DFT-PBEsol run on orthorhombic La2Co2O5 (No. 55) (remark: doubtful) finished: unit-cell volume = 207.2 Å³, number of formula units Z = 2, volume per atom = 11.51 Å³
DFT-PBEsol run on orthorhombic YNb2Ge2 (No. 69) (remark: doubtful: it relaxed to a cell whose proportions differ from the given one's by over 8%) finished: unit-cell volume (Z = 4) = 379.9 Å³
DFT-PBEsol run on tetragonal Ca2MgNi4Ga3 (No. 115) finished: unit-cell volume (Z = 1) = 166.5 Å³
r²SCAN+rVV10 run on tetragonal YPt2Ge2 (No. 139) finished: unit-cell volume (Z = 2) = 182.8 Å³
DFT-PBEsol run on trigonal GeSi5C6 (No. 156) finished: unit-cell volume (12 atoms) = 128.1 Å³
DFT (r2SCAN) run on orthorhombic phosphorus oxynitride (No. 24) finished: unit-cell volume (Z = 4) = 148.6 Å³
MACE-MPA-0 (machine-learned potential) run on trigonal NbTiN2 (No. 164) finished: unit-cell volume = 41.58 Å³, number of atoms in the cell = 4
MACE-MPA-0 (machine-learned potential) run on tetragonal MnGe2 (No. 140) finished: unit-cell volume (Z = 4) = 183.2 Å³, volume per atom = 15.27 Å³
DFT (r2SCAN) run on TaPd3 (Pm-3m) finished: unit-cell volume (Z = 1) = 61.20 Å³, volume per atom = 15.30 Å³
hybrid DFT (HSE06) run on monoclinic Au3Cu7 (No. 12) finished: unit-cell volume = 274.9 Å³, number of atoms in the cell = 20, volume per atom = 13.74 Å³
DFT (LDA) run on monoclinic SeO4 (No. 15) (remark: not the ground state; doubtful: it relaxed to a cell whose proportions differ from the given one's by over 8%) finished: unit-cell volume (20 atoms) = 290.0 Å³, volume per atom = 14.50 Å³
r²SCAN+rVV10 run on In7Se2S7 (C2/m) finished: unit-cell volume (Z = 2) = 729.0 Å³, volume per atom = 22.78 Å³
hybrid DFT (HSE06) run on SrNi2F6 (P-31m) finished: unit-cell volume (9 atoms) = 126.2 Å³, volume per atom = 14.02 Å³
MACE-MPA-0+D3(BJ) (machine-learned potential) run on rhombohedral bismuth iodide finished: unit-cell volume (hexagonal axes) = 996.7 Å³, number of atoms in the cell = 24, volume per atom = 41.53 Å³
DFT-PBEsol run on cubic ScNi2 (No. 227) finished: unit-cell volume (Z = 8) = 316.0 Å³
r²SCAN+rVV10 run on defect chalcopyrite mercury gallium telluride (No. 82) finished: unit-cell volume = 445.3 Å³, number of formula units Z = 2
r²SCAN+U run on monoclinic ZnCoO(PO4) (No. 15) finished: unit-cell volume (Z = 4) = 347.5 Å³
MACE-MPA-0 (machine-learned potential) run on cubic TiRuAl2 (No. 216) finished: unit-cell volume = 236.1 Å³, number of formula units Z = 4, volume per atom = 14.76 Å³
DFT-PBEsol run on tetragonal BaCa3Mg4Sb4H4 (No. 107) finished: unit-cell volume (32 atoms) = 685.2 Å³
r²SCAN+U run on orthorhombic YNi2F7 (No. 62) finished: unit-cell volume = 471.2 Å³, number of atoms in the cell = 40
DFT-PBE run on hexagonal cesium tellurite (No. 173) finished: unit-cell volume (Z = 2) = 337.4 Å³, volume per atom = 28.12 Å³
DFT (r2SCAN) run on Bi2O2ClI (P4mm) finished: unit-cell volume = 134.7 Å³, number of atoms in the cell = 6
PET-OMat-S (machine-learned potential) run on rhombohedral YInSe2 (No. 166) finished: unit-cell volume (hexagonal axes) = 347.0 Å³, number of atoms in the cell = 12
DFT-PBE run on monoclinic W2CO (No. 9) finished: unit-cell volume (Z = 8) = 343.2 Å³, volume per atom = 10.73 Å³
DFT-PBEsol run on 3R-copper scandium oxide finished: unit-cell volume (hexagonal axes) = 150.4 Å³, number of atoms in the cell = 12
rMS-RPBEl run on trigonal In3Al3Sb2As4 (No. 156) finished: unit-cell volume (12 atoms) = 341.2 Å³
DFT-PBEsol run on orthorhombic LaZr2CoIr (No. 63) finished: unit-cell volume = 416.3 Å³, number of atoms in the cell = 20
PET-MAD-S 1.6 (machine-learned potential) run on SnSi8C (R3m) finished: unit-cell volume (hexagonal axes, 30 atoms) = 580.9 Å³, volume per atom = 19.36 Å³
rVV10 run on triclinic W2O2I3Br5 (No. 1) finished: unit-cell volume = 341.2 Å³, number of atoms in the cell = 12
GFN1-xTB (tight binding) run on TiS2 (P21/c) finished: unit-cell volume = 208.0 Å³, number of formula units Z = 4, volume per atom = 17.34 Å³
DFT (r2SCAN) run on rhombohedral Mg4N2BrI (No. 166) finished: unit-cell volume (hexagonal axes) = 393.3 Å³, number of atoms in the cell = 24
DFT (r2SCAN) run on rhombohedral La2NiSi (No. 160) finished: unit-cell volume (hexagonal axes, 12 atoms) = 275.0 Å³